First-principles data

Crystal & Space group & Case & Theory & Remark & Single-atom phosphorus binding energy in the host [eV] \\
\hline
CaFeO$_{2}$ & P$\bar{4}$2$_{1}$m, #113 & P$_{i}$ & r2SCAN+U & with one O atom pushed out of its site, with the framework broken & -3.95 \\